Computed values

- AsCaCoFO4 (C2/c): r2SCAN+U Neel temperature 22 K, T_MFA 35 K, θ_CW -34 K, energy span of the magnon dispersion 6.1 meV, maximum magnon velocity 2.8 km/s, magnon velocity (minimum) 1.9 km/s
- FeIn2TeSe3 (P1): r2SCAN+rVV10 Neel temperature 21 K, T_MFA 30 K, θ_CW -52 K, energy span of the magnon dispersion 5.3 meV, maximum magnon velocity 4.3 km/s, magnon velocity (minimum) 0.88 km/s
- Fe3MnTi4 (P4/mmm): r²SCAN Neel temperature 392 K, T_MFA 686 K, θ_CW 684 K
- FeLi3O5Rh (P-1): r2SCAN+U Neel temperature 75 K, T_MFA 169 K, θ_CW 2.3 K, energy span of the magnon dispersion 135 meV, maximum magnon velocity 4.8 km/s, magnon velocity (minimum) 1.6 km/s
- NiO4TiZn (Imma): r2SCAN+U Neel temperature 24 K, T_MFA 36 K, θ_CW 1.6 K, energy span of the magnon dispersion 16 meV, maximum magnon velocity 2.9 km/s, magnon velocity (minimum) 1.6 km/s
- GdNiSb (F-43m): r²SCAN Neel temperature 16 K, T_MFA 21 K, θ_CW -14 K, energy span of the magnon dispersion 1.6 meV, maximum magnon velocity 0.81 km/s
- InMnO6Ta (P4_2nm): r2SCAN+U Neel temperature 24 K, T_MFA 31 K, θ_CW 8.8 K, energy span of the magnon dispersion 7.4 meV, maximum magnon velocity 1.5 km/s
- La2Ni2O5 (C2/c): r2SCAN+U Neel temperature 79 K, T_MFA 130 K, θ_CW -52 K, energy span of the magnon dispersion 44 meV, maximum magnon velocity 13 km/s, magnon velocity (minimum) 9.1 km/s
- BrCs2I5Nb (I4mm): r2SCAN+rVV10 Neel temperature 8.8 K, T_MFA 21 K, θ_CW -21 K, energy span of the magnon dispersion 11 meV
- Mg2Na3O6Rh (C2/m): r²SCAN Neel temperature 115 K, T_MFA 179 K, θ_CW 152 K, energy span of the magnon dispersion 86 meV, maximum magnon velocity 8.4 km/s, magnon velocity (minimum) 2.7 km/s
- BaF2Fe2O7P2 (Pmmn): r2SCAN+U Neel temperature 5.9 K, T_MFA 11 K, θ_CW 1.9 K, energy span of the magnon dispersion 2.2 meV, maximum magnon velocity 0.47 km/s, magnon velocity (minimum) 0.07 km/s
- MgO6Os2 (P4_2/mnm): r²SCAN (remark: With all its spins parallel, the crystal lies 145 meV per spin above this order in r2SCAN, which is far less than in the model. So its spins don't follow the model, and none of these values can be relied on) Neel temperature 759 K, T_MFA 1100 K, θ_CW -1150 K, energy span of the magnon dispersion 304 meV, maximum magnon velocity 110 km/s, magnon velocity (minimum) 82 km/s